Simulation summary

At the r2SCAN+rVV10 level, monoclinic AlSbSe4 in No. 12 (at 600 K) shows an ω at 50% κ_ph accumulation (100 nm grains) of 59 cm⁻¹ and an ω at 90% κ_ph accumulation (100 nm grains) of 107 cm⁻¹.
According to r2SCAN with spin–orbit coupling, electron carriers in hexagonal GeSb2Te4 in No. 166 (remark: The undoped crystal's own electrons and holes change the coefficient by 10 μV/K or more up to 10¹⁸ per cm³ at 300 K, up to 10¹⁹ at 600 K and up to 10²⁰ at 900 K, and the second set's often at heavier doping and lower temperature too. Those values, of which some even have their sign reversed, hang on the gap, and on giving electrons and holes the same relaxation time. r2SCAN usually makes a gap too narrow. HSE06 gives these bands a gap of 0.21 eV) has a thermopower S with 1e+18 carriers/cm³ at 900 K of 39 uV/K, a thermopower S with 1e+19 carriers/cm³ at 900 K of -14 uV/K, a thermopower S with 1e+20 carriers/cm³ at 900 K of -190 uV/K and a thermopower S with 1e+21 carriers/cm³ at 900 K of -137 uV/K.
According to r2SCAN, tetragonal Ni6RuPt in No. 123 has a small-sphere absorption in water over the 400–700 nm range of 11 μm²/μm³ and a small-sphere absorption in water over the 700–1350 nm range of 3.3 μm²/μm³.
At the r2SCAN+rVV10 level, C3H8O6P2Zn in P21/c shows a 44 component of the elastic stiffness tensor in Voigt notation of 9.9 GPa, a 55 component of the elastic stiffness tensor in Voigt notation of 20.4 GPa, a 66 component of the elastic stiffness tensor in Voigt notation of 19.8 GPa, a 15 component of the elastic stiffness tensor in Voigt notation of -2.2 GPa, a 25 component of the elastic stiffness tensor in Voigt notation of -5.3 GPa and a 35 component of the elastic stiffness tensor in Voigt notation of -17.5 GPa.
At the r2SCAN+rVV10 level, orthorhombic PbBeF4 in No. 62 shows an effective mass of electrons of 0.80 m_e.
At the r2SCAN with spin–orbit coupling level, electron carriers in monoclinic YIn3S6 in No. 11 shows a thermopower S with 1e+18 carriers/cm³ at 900 K of -560 uV/K, a thermopower S with 1e+19 carriers/cm³ at 900 K of -365 uV/K, a thermopower S with 1e+20 carriers/cm³ at 900 K of -194 uV/K and a thermopower S with 1e+21 carriers/cm³ at 900 K of -83 uV/K.
According to r2SCAN, Cs2Rb2BaSrTh2O8 in P2 has an elastic shear modulus of 29 GPa and a modulus of elasticity in tension of 76 GPa.
According to r2SCAN with HSE06 band edges, an iron vacancy defect (Vac_Fe) in orthorhombic FeSi2 in No. 64 (site 8f at 0 0.19 0.19) has a transition level ε(0/1+) measured from the VBM of 0.63 eV and a transition level ε(0/1+) measured down from the CBM of 0.96 eV.